| Compound | Symmetry | Case | Method | Remark | γ_surf [J/m2] |
|---|---|---|---|---|---|
| LiBiO3 | Pnna | (010) surface | r²SCAN | perhaps lowered by a distortion | 1.0 |
| Ba2Sr2AsPH2 | P21 | (110) face | r2SCAN+rVV10 | - | 0.7 |